First-principles data

r²SCAN gives Sb$_2$AlAs$_3$ (P$\bar{3}$m1) a unit cell volume (Z = 1) of 134.4 Å³.

r²SCAN+rVV10 predicts that Nb$_2$V$_3$Ni intermetallic (R$\bar{3}$m) has a unit cell volume (hexagonal axes) of 258.6 Å³ and a number of formula units Z of 3.